DFT results

* Sc3LaTe6 (P2_1/m, monoclinic): r2SCAN+rVV10 mean Bader basin volume (La) 22.6 Å³, mean Bader basin volume (Sc) 12.1 Å³, mean Bader basin volume (Te) 40.1 Å³